Calculated properties

At the r2SCAN+rVV10 with HSE06 band edges level, an aluminum dopant on a tin site (Al_Sn) in SnZn2Se4 [I-4] (remark: further charges may be stable) shows a number of unpaired spins in charge state 0 of 1 and a number of unpaired spins in charge state -1 of 0.00.
According to HSE06 + spin-orbit coupling, n-type carriers in MgNa2GeO4 [Pc] has a Seebeck coefficient at 300 K and a carrier concentration of 1e+18 cm⁻³ of -380 μV K⁻¹, a Seebeck coefficient at 300 K and a carrier concentration of 1e+19 cm⁻³ of -192 μV K⁻¹ and a Seebeck coefficient at 300 K and a carrier concentration of 1e+20 cm⁻³ of -58 μV K⁻¹.
At the r2SCAN+U level, FeLaCaSbO6 [P1] shows an average Bader charge of Ca of 1.62 e, an average Bader charge of La of 2.17 e, an average Bader charge of Fe of 1.49 e, an average Bader charge of Sb of 3.01 e and an average Bader charge of O of -1.38 e.
According to DFT-PBEsol, Pd2RuW2Si4 [P3m1] has a mean density of states in a window of roughly ±0.2 eV centred on EF of 0.397 states/eV per atom, a shear modulus (VRH average) of 50.99 GPa, a VRH Young's modulus of 139.8 GPa, a stiffness matrix element C11 of 253.8 GPa, a stiffness matrix element C12 of 156.2 GPa and a stiffness matrix element C13 of 137.4 GPa.
According to DFT-r2SCAN, GdNbO4 [C2/c] has an αa (300 K) of 37.0 10⁻⁶/K, an axial thermal expansivity (1/b)(db/dT) at 300 K of 13.0 10⁻⁶/K and a linear thermal expansion coefficient along the c axis at 300 K of 21.0 10⁻⁶/K.
According to DFT-r2SCAN, Y6PSe2S3 [C2/m] has a L* of 74, a redness (a*) of 10, a CIELAB b* of 60 and a CIELAB chroma C* of 61.
At the DFT-r2SCAN level, La2OSe2 [Ibam] shows a shear modulus of 28.9 GPa, a Young's modulus (Y) of 76.7 GPa, a Poisson ratio (ν) of 0.33, a theoretical density of 6.12 g/cm3, a bulk modulus (K) of 71.4 GPa and an A^U of 1.0.
At the r2SCAN+rVV10 and r2SCAN level, MoO2Cl2·H2O [Pmn21] shows an elastic constant C44 of 9.9 GPa, an elastic constant C55 of 13.9 GPa and an elastic constant C66 of 16.3 GPa.